{"compound": "ordered Zr0.5Ti0.5O2", "space_group": "P1, #1", "method": "r²SCAN", "electron–LO-phonon coupling constant α_e": 5.68, "mean polar LO phonon energy [meV]": 85}
{"compound": "GeO6Si2", "space_group": "Pnma, #62", "system": "(100)-oriented surface, against: GaAs", "method": "HSE06, as a correction to r2SCAN+rVV10", "surface HSE06 ionisation potential (IP) [eV]": 9.74, "surface electron affinity (EA) from the HSE06 hybrid functional [eV]": 3.74}
{"compound": "L21 Ag2ErIn", "method": "r²SCAN", "B_0 [GPa]": 90}
{"compound": "Nd3RuO7", "space_group": "Amm2", "system": "99Ru Mössbauer spectrum", "method": "r²SCAN", "isomeric shift of ruthenium referred to Ru metal [mm/s]": 0.03, "Ru quadrupole interaction eQV_zz [mm/s]": 0.64, "electric field gradient (EFG) V_zz at ruthenium nuclei [×10²¹ V/m²]": 8.24, "EFG asymmetry parameter η at the Ru site": 0.07}
{"compound": "Sr2Sn(001) [Pnma] on a ZnS(100) [F-43m] substrate", "method": "r2SCAN+rVV10", "ideal work of separation (W_sep) [J m⁻²]": 1.38, "shortest nearest-neighbour distance across the interface [Å]": 2.53, "dipole-induced potential shift at the interface [eV]": -1.74}
{"compound": "PuSi", "space_group": "Fm-3m", "method": "r²SCAN", "remark": "not the ground state; doubtful", "B_0 [GPa]": 45}
{"compound": "Ba3CaO9Ru2", "space_group": "P-3m1, #164", "system": "point defect V_Ba[0], Wyckoff position 2d (1/3, 2/3, 0.33), Ba-rich conditions", "method": "r²SCAN", "defect formation energy without geometry optimisation [eV]": 9.20}
{"compound": "Ni2IO6", "space_group": "C2", "method": "r2SCAN+U", "calculated min. direct gap [eV]": 0.98}
{"compound": "AlO6TeY", "space_group": "P-31c, #163", "system": "point defect V_Te", "method": "r2SCAN with HSE06 band edges", "(5−/6−) transition level above the valence band [eV]": 5.10, "(5−/6−) transition level below the conduction band [eV]": 0.54}
{"compound": "Ag3AlBa2Zn4", "space_group": "P-4m2, #115", "method": "r²SCAN", "absorption cross section per unit volume of a small sphere in water from 400 to 700 nm [μm²/μm³]": 24, "absorption cross section per unit volume of a small sphere in water from 700 to 1350 nm [μm²/μm³]": 4.0}
{"compound": "MgNb3O8", "space_group": "Cm, #8", "method": "HSE", "DOS within ~0.4 eV of E_F [states/eV per atom]": 0.103}
{"compound": "La3IrIn3Sn2", "space_group": "P-62m", "method": "r²SCAN", "electric field gradient (EFG) V_zz at lanthanum nuclei [×10²¹ V/m²]": -3.24, "size of the La NMR quadrupolar coupling C_Q [MHz]": 16.1, "highest-frequency La NQR line [MHz]": 3.19, "electric field gradient (EFG) V_zz at indium nuclei [×10²¹ V/m²]": -14.7, "EFG asymmetry parameter η at the In site": 0.06}
{"compound": "Fe2AuCo2NiGa2", "space_group": "P-4m2", "method": "r²SCAN", "remark": "doubtful: it relaxed to a cell whose proportions differ from the given one's by over 8%", "polycrystalline transverse sound velocity [km s⁻¹]": 2.423, "elastic Debye temperature θ_D [K]": 347.0}
{"compound": "WC-type NbN", "space_group": "P-6m2", "system": "La substituting for Nb, 1 in 18", "method": "r²SCAN", "unit-cell parameter a [Å]": 2.987, "c [Å]": 2.897, "avg. dopant–NN distance (6 neighbors) [Å]": 2.413, "ΔV/V (per-atom volumes) [%]": 3.030}
{"compound": "Mn4Fe2Ga3", "space_group": "C2/m", "system": "double counting: fixed, bands: pbesol, kelvin: 600", "method": "PBEsol+DMFT at 600 K with a fixed double counting", "magnetic-ion character at the poorer band edge in DMFT, set to 0 if gapless or if a wide band determines the gap [%]": 0.00, "site-averaged persistent magnetic moment μ_Mn in DMFT [μ_B]": 2.95}
{"compound": "PdBiSb", "space_group": "P213", "method": "r²SCAN", "density of states at the Fermi energy including spin-orbit interaction [per eV per atom]": 0.34}